Calculated properties

revPBE predicts that Os2Si3 (osmium sesquisilicide) in Pbcn has a unit cell volume (40 atoms) of 574.8 Å³.